{"compound": "TiAu2", "space_group": "I4/mmm, tetragonal", "method": "HSEsol", "m_spin(Ti) [μ_B]": 0.71}